DFT results

## BaAl₄O₇ in C2/c, No. 15
diffusion Monte Carlo on cohesion (with LDA's fixed nodes) results
cohesive energy by diffusion Monte Carlo: 6.36 eV per atom